Au2 Sc1 Zn2 (I4/mmm) by r2SCAN → average Bader volume of Sc 11.5 Å3, average Bader volume of Au 25.1 Å3, average Bader volume of Zn 13.5 Å3
TaCoAu2 (P4mm) by r2SCAN → average Bader volume of Ta 13.8 Å3, average Bader volume of Co 12.5 Å3, average Bader volume of Au 18.8 Å3
C2H7B7ClIP2 (P21/c) by r²SCAN+rVV10 → average Bader volume of C 13.0 Å3, average Bader volume of H 9.4 Å3, average Bader volume of B 5.6 Å3, average Bader volume of P 24.1 Å3, average Bader volume of I 46.8 Å3, average Bader volume of Cl 32.5 Å3
Ba1 Bi1 F7 Mg1 (P21/c) by r2SCAN → average Bader volume of Ba 24.1 Å3, average Bader volume of Bi 16.4 Å3, average Bader volume of Mg 4.5 Å3, average Bader volume of F 14.5 Å3
C1 Ge2 La2 Ru2 (C2/m) by r2SCAN → average Bader volume of La 22.0 Å3, average Bader volume of Ru 19.4 Å3, average Bader volume of Ge 21.6 Å3, average Bader volume of C 12.5 Å3
Co1 Li7 N4 (P42/nmc) by r2SCAN → average Bader volume of Li 3.0 Å3, average Bader volume of Co 9.1 Å3, average Bader volume of N 18.9 Å3
Ag1 Ba6 In5 (Cmmm) by r2SCAN → average Bader volume of Ba 31.3 Å3, average Bader volume of Ag 40.4 Å3, average Bader volume of In 45.6 Å3
Ga4 Ir5 Mg1 (P4/mmm) by r2SCAN → average Bader volume of Mg 4.8 Å3, average Bader volume of Ir 19.2 Å3, average Bader volume of Ga 9.7 Å3
Ag2 Bi1 Sc1 (P4/mmm) by r2SCAN → average Bader volume of Sc 12.3 Å3, average Bader volume of Ag 21.6 Å3, average Bader volume of Bi 29.4 Å3
LiVO2 (C2/m) by r²SCAN+U → average Bader volume of Li 2.9 Å3, average Bader volume of V 7.6 Å3, average Bader volume of O 12.6 Å3
O6 Sb2 W1 (Aea2) by r2SCAN → average Bader volume of W 8.9 Å3, average Bader volume of Sb 19.1 Å3, average Bader volume of O 13.5 Å3
B16 Co5 (Pmma) by r2SCAN → average Bader volume of Co 8.6 Å3, average Bader volume of B 6.7 Å3
Ag1 Hf2 Zn16 (R3m) by r2SCAN → average Bader volume of Hf 16.8 Å3, average Bader volume of Ag 18.3 Å3, average Bader volume of Zn 14.2 Å3
F6 Fr2 Lu1 Tl1 (Fm-3m) by r2SCAN → average Bader volume of Fr 40.9 Å3, average Bader volume of Tl 27.6 Å3, average Bader volume of Lu 11.6 Å3, average Bader volume of F 17.0 Å3
Y4AlSe2 (Cmcm) by r²SCAN+rVV10 → average Bader volume of Y 19.6 Å3, average Bader volume of Al 42.3 Å3, average Bader volume of Se 31.2 Å3
Cs1 I6 K2 Tl3 (C2/m) by r²SCAN+rVV10 → average Bader volume of Cs 39.8 Å3, average Bader volume of K 23.5 Å3, average Bader volume of Tl 34.8 Å3, average Bader volume of I 57.3 Å3
Li4 Se8 U1 Y3 (R-3m) by r2SCAN → average Bader volume of Li 4.1 Å3, average Bader volume of Y 15.1 Å3, average Bader volume of U 21.8 Å3, average Bader volume of Se 36.8 Å3
Au4 In1 Ti3 (P4/mmm) by r2SCAN → average Bader volume of Ti 10.9 Å3, average Bader volume of Au 22.7 Å3, average Bader volume of In 17.6 Å3
Al2 Pb1 S2 Se2 (Cccm) by r²SCAN+rVV10 → average Bader volume of Pb 25.3 Å3, average Bader volume of Al 5.6 Å3, average Bader volume of Se 35.0 Å3, average Bader volume of S 31.8 Å3
P1 S4 Sm1 (I41/acd) by r2SCAN → average Bader volume of Sm 18.0 Å3, average Bader volume of P 9.9 Å3, average Bader volume of S 28.5 Å3
Ag4 In4 Sr3 (Immm) by r2SCAN → average Bader volume of Sr 20.8 Å3, average Bader volume of Ag 29.1 Å3, average Bader volume of In 27.8 Å3
Cl6 Fe1 Zr1 (C2/c) by r²SCAN+U+rVV10 → average Bader volume of Fe 10.8 Å3, average Bader volume of Zr 11.6 Å3, average Bader volume of Cl 29.5 Å3
Ag1 C1 Rh1 Sr2 (P4/mmm) by r2SCAN → average Bader volume of Sr 19.6 Å3, average Bader volume of Rh 28.0 Å3, average Bader volume of Ag 35.0 Å3, average Bader volume of C 14.9 Å3
2H-NbSe2 (P63/mmc) by r²SCAN+rVV10 → average Bader volume of Nb 13.9 Å3, average Bader volume of Se 26.5 Å3